Calculated properties

When the strontium manganese protactinium sulfide Sr2MnPaS6 in No. 14 is calculated with r2SCAN, the orbital-resolved DOS at EF for Sr 4d (eV⁻¹ per Sr atom) is 0.005, the orbital-resolved DOS at EF for Mn 3d (eV⁻¹ per Mn atom) is 0.15, the orbital-resolved DOS at EF for Pa 6d (eV⁻¹ per Pa atom) is 0.017, the orbital-resolved DOS at EF for Pa 5f (eV⁻¹ per Pa atom) is 0.11 and the orbital-resolved DOS at EF for S 3p (eV⁻¹ per S atom) is 0.054.

We ran r2SCAN on Hf5PdSn3 intermetallic in No. 193 and found that its orbital-resolved DOS at EF for Hf 5d (eV⁻¹ per Hf atom) is 0.93, its orbital-resolved DOS at EF for Pd 4d (eV⁻¹ per Pd atom) is 0.19, its orbital-resolved DOS at EF for Sn 5s (eV⁻¹ per Sn atom) is 0.015 and its orbital-resolved DOS at EF for Sn 5p (eV⁻¹ per Sn atom) is 0.11.

We ran r2SCAN on MnZn6Ga2 intermetallic in No. 12 and found that its orbital-resolved DOS at EF for Mn 3d (eV⁻¹ per Mn atom) is 0.49, its orbital-resolved DOS at EF for Zn 3d (eV⁻¹ per Zn atom) is 0.008, its orbital-resolved DOS at EF for Ga 4s (eV⁻¹ per Ga atom) is 0.066 and its orbital-resolved DOS at EF for Ga 4p (eV⁻¹ per Ga atom) is 0.27.

We ran r2SCAN on TiTa2C3 in Immm and found that its orbital-resolved DOS at EF for Ti 3d (eV⁻¹ per Ti atom) is 0.53, its orbital-resolved DOS at EF for Ta 5d (eV⁻¹ per Ta atom) is 0.36 and its orbital-resolved DOS at EF for C 2p (eV⁻¹ per C atom) is 0.14.

We ran r2SCAN on YZr11 intermetallic in No. 191 and found that its orbital-resolved DOS at EF for Y 4d (eV⁻¹ per Y atom) is 0.64 and its orbital-resolved DOS at EF for Zr 4d (eV⁻¹ per Zr atom) is 0.91.

We ran r2SCAN on Nb3Fe7CoAl intermetallic in No. 156 and found that its orbital-resolved DOS at EF for Nb 4d (eV⁻¹ per Nb atom) is 1.27, its orbital-resolved DOS at EF for Fe 3d (eV⁻¹ per Fe atom) is 0.50, its orbital-resolved DOS at EF for Co 3d (eV⁻¹ per Co atom) is 0.32 and its orbital-resolved DOS at EF for Al 3p (eV⁻¹ per Al atom) is 0.26.

We ran r2SCAN on the cerium palladium phosphide Ce6Pd6P17 in No. 217 and found that its orbital-resolved DOS at EF for Ce 5d (eV⁻¹ per Ce atom) is 0.49, its orbital-resolved DOS at EF for Ce 4f (eV⁻¹ per Ce atom) is 0.15, its orbital-resolved DOS at EF for Pd 4d (eV⁻¹ per Pd atom) is 0.15 and its orbital-resolved DOS at EF for P 3p (eV⁻¹ per P atom) is 0.092.

When CaLa2MgCo intermetallic in No. 123 is calculated with r2SCAN, the orbital-resolved DOS at EF for Ca 3d (eV⁻¹ per Ca atom) is 0.46, the orbital-resolved DOS at EF for La 5d (eV⁻¹ per La atom) is 0.97, the orbital-resolved DOS at EF for La 4f (eV⁻¹ per La atom) is 0.073 and the orbital-resolved DOS at EF for Co 3d (eV⁻¹ per Co atom) is 0.39.

We ran r2SCAN on Ge2PS3Sc6 in No. 12 and found that its orbital-resolved DOS at EF for Sc 3d (eV⁻¹ per Sc atom) is 0.31, its orbital-resolved DOS at EF for Ge 4s (eV⁻¹ per Ge atom) is 0.001, its orbital-resolved DOS at EF for Ge 4p (eV⁻¹ per Ge atom) is 0.14, its orbital-resolved DOS at EF for P 3p (eV⁻¹ per P atom) is 0.046 and its orbital-resolved DOS at EF for S 3p (eV⁻¹ per S atom) is 0.042.

We ran r2SCAN on Ca2Zn7In in P-4m2 and found that its orbital-resolved DOS at EF for Ca 3d (eV⁻¹ per Ca atom) is 0.61, its orbital-resolved DOS at EF for Zn 3d (eV⁻¹ per Zn atom) is 0.008, its orbital-resolved DOS at EF for In 5s (eV⁻¹ per In atom) is 0.045 and its orbital-resolved DOS at EF for In 5p (eV⁻¹ per In atom) is 0.53.

We ran r2SCAN on Zn2Ga8Al intermetallic in No. 12 and found that its orbital-resolved DOS at EF for Zn 3d (eV⁻¹ per Zn atom) is 0.013, its orbital-resolved DOS at EF for Ga 4s (eV⁻¹ per Ga atom) is 0.082, its orbital-resolved DOS at EF for Ga 4p (eV⁻¹ per Ga atom) is 0.28 and its orbital-resolved DOS at EF for Al 3p (eV⁻¹ per Al atom) is 0.18.

When Hf6WZn5 intermetallic in No. 65 is calculated with r2SCAN, the orbital-resolved DOS at EF for Hf 5d (eV⁻¹ per Hf atom) is 0.95, the orbital-resolved DOS at EF for W 5d (eV⁻¹ per W atom) is 0.28 and the orbital-resolved DOS at EF for Zn 3d (eV⁻¹ per Zn atom) is 0.018.